C3 Cr1 Ta1 Ti1 (space group Imm2, #44) was studied in DFT (PBEsol) (remark: doubtful: it relaxed to a cell whose proportions differ from the given one's by over 8%), where its unit cell volume (Z = 2) equals 117.9 Å³.
Bi1 Cu1 P2 Se6 (space group R-3, #148) was studied in r2SCAN+D3(BJ), where its cell volume V (hexagonal axes) equals 1506 Å³ and its number of formula units Z equals 6.